Calculated properties

- F₂La₂N₄ (C2/m, No. 12): r2SCANh theoretical smallest direct gap 3.01 eV, theoretical band gap with SOC 3.01 eV, calculated density 4.61 g/cc, formation energy ΔE_cp relative to the most competing phases 164 meV per atom
- GdKPo₂ (R-3m, No. 166): r2SCAN+rVV10 zz component of the K electric-field-gradient tensor in its principal axis system -0.72 ×10²¹ V/m², electric field gradient asymmetry η at the potassium nucleus 0.01, magnitude of the K quadrupole coupling constant 1.05 MHz, highest pure quadrupole resonance frequency of potassium 0.523 MHz, zz component of the Gd electric-field-gradient tensor in its principal axis system -0.044 ×10²¹ V/m², electric field gradient asymmetry η at the gadolinium nucleus 0.61
- LuPt2Si2 (P4/nmm): r²SCAN N_5d(E_F) of Lu in states/(eV·Lu atom) 0.58, N_4f(E_F) of Lu in states/(eV·Lu atom) 0.002, N_5d(E_F) of Pt in states/(eV·Pt atom) 0.39, N_3p(E_F) of Si in states/(eV·Si atom) 0.31
- Ca5Zn2Bi (I4/mcm): r²SCAN theoretical band gap with SOC 0.00 eV
- Cl₈H₂KPd (P-1, No. 2): r2SCAN+rVV10 average electron effective mass 6.40 mₑ
- AgIn₆Sc₅ (Immm, No. 71): r²SCAN second-order elastic constant C11 120 GPa, second-order elastic constant C12 55.0 GPa, second-order elastic constant C13 39.8 GPa, second-order elastic constant C22 101 GPa, second-order elastic constant C23 55.2 GPa, second-order elastic constant C33 120 GPa
- rutile titanium dioxide, Nb substituting for Ti next to Mg substituting for Ti: HSE (remark: sensitive to the host's soft mode; the host may rearrange around Mg_Ti–Nb_Ti(+1)) metastable (+/0) donor level above the valence band 0.60 eV, metastable (+/0) donor level below the conduction band 2.78 eV
- Nb₆PdRh (Pm-3, No. 200): r²SCAN calculated density 9.280 g/cc, mean NN distance 2.643 Å, lattice constant a 5.158 Å, mean Rh–neighbor distance (12 nearest neighbors) 2.880 Å, mean Pd–neighbor distance (12 nearest neighbors) 2.887 Å
- β-Mg₂V₂O₇(001) on top of cubic CsH(111): r2SCAN+rVV10 work of separation per unit area 0.234 J/m², shortest interatomic distance across the interface 3.16 Å, interfacial dipole shift 2.45 eV
- Sc₂Te₄V (Cm, No. 8): r2SCAN+rVV10 distance to the convex hull 11 meV per atom, cohesive energy E_c 4.54 eV/atom, calculated density 5.63 g/cc, ΔE_f with SOC -1.191 eV/atom
- GaIn₃IrSr (Pmma, No. 51): r²SCAN ρλ product along the least favorable axis 75.4 ×10⁻¹⁶ Ω m²
- AsMgPSn (I2₁2₁2₁, No. 24), Sn-site vacancy: r2SCAN+rVV10 with HSE06 band edges (remark: further charges may be stable) PL band width W(300 K) for electron capture by the +1 state 0.37 eV
- Ca5Cu4S7 (P63/mmc): r²SCAN atomic volume 19 Å3/atom
- MnNi6Ir (P4/mmm): r²SCAN zz component of the Mn electric-field-gradient tensor in its principal axis system -1.05 ×10²¹ V/m², electric field gradient asymmetry η at the manganese nucleus 0.00, magnitude of the Mn quadrupole coupling constant 8.34 MHz, highest pure quadrupole resonance frequency of manganese 2.50 MHz
- SrCaSe2 (R-3m): r2SCAN+rVV10 formation energy -2.4 eV/atom
- Na2Ca2ReO6 (C2/m): r2SCAN shifted to the HSE06 gap theoretical blueshift of the absorption onset from the bandgap 0.24 eV, E_onset (direct absorption, α = 10/μm) 1.84 eV, α_direct at λ = 589 nm 0.26 per μm, limiting efficiency of a 0.5-micrometre-thick solar cell based on the direct absorption spectrum 14.0 %